Simulation summary

With r²SCAN, we obtain for Ca2PtN2 (No. 139) a net moment per formula unit of 0.00 μB. Calculations on ThBi (Pm-3m) with r2SCAN+rVV10 yield a net moment per formula unit of 0.73 μB. Calculations on theta-Fe4Al13 (C2/m) with r²SCAN yield a net moment per formula unit of 1.12 μB. Calculations on Rb2TaNF4 (No. 99) with r2SCAN+rVV10 yield a net moment per formula unit of 0.00 μB. With r²SCAN, we obtain for WO3 (No. 13) a net moment per formula unit of 0.00 μB. Calculations on Li4MoBr6F (No. 216) with r2SCAN+U+rVV10 yield a net moment per formula unit of 0.00 μB. With r²SCAN, we obtain for Be11C4N2 (P63mc) a net moment per formula unit of 0.00 μB. With r2SCAN+U, we obtain for Am2VO4 (No. 139) a net moment per formula unit of 0.00 μB.